First-principles data

a-Zr29Ti4.3O66.7 was studied in r2SCAN+rVV10 (remark: a learned potential made the glass), where its average Born effective charge of O equals -2.60 e, its average Born effective charge of Ti equals 4.90 e and its average Born effective charge of Zr equals 5.26 e.
Within r2SCAN, rhombohedral InAg2Ba4 (space group No. 166) is found to have a stiffness matrix element C11 of 32.4 GPa, a stiffness matrix element C12 of 13.8 GPa, a stiffness matrix element C13 of 10.6 GPa, a stiffness matrix element C33 of 34.1 GPa, a stiffness matrix element C44 of 12.5 GPa and a stiffness matrix element C14 of 1.8 GPa.
amorphous carbon (2.8 g/cm3) was studied in r2SCAN+rVV10 (remark: a learned potential made the glass; this method failed its lab check; its conductivities tend to be low), where its Allen-Feldman thermal conductivity at 100 K equals 0.442 W/mK, its Allen-Feldman thermal conductivity at 150 K equals 0.857 W/mK, its Allen-Feldman thermal conductivity at 200 K equals 1.29 W/mK, its Allen-Feldman thermal conductivity at 250 K equals 1.69 W/mK, its Allen-Feldman thermal conductivity at 400 K equals 2.55 W/mK and its Allen-Feldman thermal conductivity at 500 K equals 2.90 W/mK.
monoclinic NiCa2TeO6 (space group No. 14) was studied in r2SCAN, where its highest magnetic moment on any atom equals 1.65 Bohr magnetons, its J_s equals 0.00 T and its lowest energy among non-FM spin configurations, referenced to FM equals -7 meV per magnetic atom.
orthorhombic Cd2MgTe3 (space group No. 44) (temperature: 300) was studied in HSE06, where its phonon thermal conductivity in the direction of highest conductivity at room temperature from HSE06 Boltzmann transport calculations equals 5.88 W/mK, its orientation-averaged phonon thermal conductivity at room temperature excluding phonon-isotope scattering (BTE with the HSE06 hybrid functional) equals 5.61 W/mK, its HSE06-BTE ratio of four-phonon to total scattering for heat-conducting modes at room temperature equals 19.5 %, its phonon MFP at 50% of cumulative κ_L at room temperature from the HSE06 Boltzmann transport equation equals 197.3 nm, its 300 K lattice thermal conductivity (LTC) along a from the Peierls–Boltzmann equation using HSE06 equals 5.88 W/mK and its phononic thermal conductivity κ_ph parallel to the crystallographic b axis at room temperature from the BTE at the HSE06 level equals 5.15 W/mK.
Within r2SCAN, Cu2InGaTeS3 (space group P1) is found to have a calculated density of 5.07 g/cc, a ΔE vs. competing phases of 50 meV/atom and a cohesive energy of 3.57 eV atom⁻¹.
Se on I's site in ReI3 (space group P21/m) (site 2e at 0.46 0.25 0.56) was studied in r2SCAN+rVV10 with HSE06 band edges, where its acceptor ionization energy (0/-1) equals 0.94 eV and its (0/-1) charge transition level below the CBM equals 0.39 eV.
Within HSE06, monoclinic PbIn2HgCl4 (space group No. 12) is found to have a calculated minimum direct energy gap of 2.768 eV and a reciprocal of the direction-averaged inverse hole effective mass of 0.741 m0.